{"formula": "ZnMgO2", "sg": "Cm", "xc": "MACE-MPA-0 (machine-learned potential)", "unit cell volume [Å³]": 294.6, "number of formula units Z": 6, "volume per atom [Å³]": 12.27}
{"formula": "Ni5Mn", "sg": "Cmmm", "xc": "r2SCAN meta-GGA", "unit cell volume (12 atoms) [Å³]": 131.5, "volume per atom [Å³]": 10.96}
{"formula": "NbTa3C2N2", "sg": "Pmm2", "xc": "PET-OMat-S (machine-learned potential)", "unit cell volume (8 atoms) [Å³]": 90.37}
{"formula": "Cd3Cs4", "sg": "P63/m", "xc": "r2SCAN meta-GGA", "unit cell volume [Å³]": 1009, "number of atoms in the cell": 14}